Computed values

HSE06+D3(BJ) run on triclinic Hf₂TiSe₄S₂ in P1̄, No. 2 finished: energy relative to the composition-weighted average of Hf₂TiSe₆ and Hf₂TiS₆ in their R3̄ forms = 3.088 meV/atom